Simulation summary

compound; symmetry; method; remark; result
Ba2CaRuO6; I4/m; PBEsol; not the ground state; "volume of the conventional unit cell (20 atoms) 283.9 Å³; volume per atom 14.20 Å³"
bismuth cadmium sulfide Bi₂CdS₄; C2/m, monoclinic; BEEF-vdW; -; unit cell volume (Z = 4) 738.1 Å³
CaCl2-type calcium bromide; -; PBEsol; -; "unit cell volume 191.9 Å³; number of formula units Z 2; volume per atom 31.98 Å³"
intermetallic PdFe₂CoNi; P4mm, tetragonal; PET-OMat-S (machine-learned potential); -; "unit cell volume (Z = 2) 122.5 Å³; volume per atom 12.25 Å³"
Sr2CdSb2; Cmc21; PBEsol; -; "cell volume (20 atoms) 653.4 Å³; volume per atom 32.67 Å³"
TaMoS₃Te; P2/m, monoclinic; rVV10; -; unit cell volume (Z = 2) 251.9 Å³
Hf₂Cl₄I₃Br; P1, triclinic; rVV10; -; "cell volume V 333.2 Å³; number of formula units Z 1"
As₄Se₃ (tetraarsenic triselenide); Pnma, orthorhombic; HSE06+D3; -; "conventional cell volume 718.8 Å³; number of formula units Z 4"
InAlBi2; R-3m; PBEsol; -; "unit-cell volume (hexagonal axes) 333.0 Å³; number of formula units Z 3"
cotunnite-type SrH2; Pnma; r2SCANh; -; "cell volume 178.1 Å³; number of atoms in the cell 12; volume per atom 14.84 Å³"
NbON (niobium oxynitride); P1, triclinic; r²SCAN; -; "unit cell volume (Z = 8) 258.2 Å³; volume per atom 10.76 Å³"
NaScP₂Se₆; R3, rhombohedral; r²SCAN; -; "cell volume (hexagonal axes) 804.0 Å³; number of atoms in the cell 30"